r²SCAN+SOC gives CdGaSbSe (R3m) (remark: The undoped crystal's own electrons and holes change the coefficient by 10 μV/K or more up to 10¹⁸ per cm³ at 600 K and up to 10¹⁸ at 900 K, and the second set's often at heavier doping and lower temperature too. Those values hang on the gap, and on giving electrons and holes the same relaxation time. r2SCAN usually makes a gap too narrow. HSE06 gives these bands a gap of 0.74 eV) a undoped Seebeck coefficient (a, 300 K) of -139 μV/K, a undoped Seebeck coefficient (a, 600 K) of -100 μV/K, a undoped Seebeck coefficient (a, 900 K) of -71 μV/K, a undoped Seebeck coefficient (c, 300 K) of -788 μV/K, a undoped Seebeck coefficient (c, 600 K) of -452 μV/K and a undoped Seebeck coefficient (c, 900 K) of -342 μV/K.
r²SCAN+SOC predicts that CdI2-type stannic selenide (remark: The undoped crystal's own electrons and holes change the coefficient by 10 μV/K or more up to 10¹⁸ per cm³ at 600 K and up to 10¹⁹ at 900 K, and the second set's often at heavier doping and lower temperature too. Those values, of which some even have their sign reversed, hang on the gap, and on giving electrons and holes the same relaxation time. r2SCAN usually makes a gap too narrow. HSE06 gives these bands a gap of 1.21 eV) has a undoped Seebeck coefficient (600 K) of -400 μV/K and a undoped Seebeck coefficient (900 K) of -297 μV/K.
HSE06+SOC predicts that In2SiTe (I-42d, No. 122) has a undoped Seebeck coefficient (600 K) of -584 μV/K and a undoped Seebeck coefficient (900 K) of -394 μV/K.
r²SCAN+SOC predicts that HgCdTe2 (Cm, No. 8) (remark: The undoped crystal's own electrons and holes change the coefficient by 10 μV/K or more up to 10¹⁸ per cm³ at 300 K, up to 10¹⁹ at 600 K and up to 10¹⁹ at 900 K, and the second set's often at heavier doping and lower temperature too. Those values, of which some even have their sign reversed, hang on the gap, and on giving electrons and holes the same relaxation time. r2SCAN usually makes a gap too narrow. HSE06 gives these bands a gap of 0.46 eV) has a undoped Seebeck coefficient (third, 300 K) of -144 μV/K, a undoped Seebeck coefficient (third, 600 K) of -97 μV/K and a undoped Seebeck coefficient (third, 900 K) of -80 μV/K.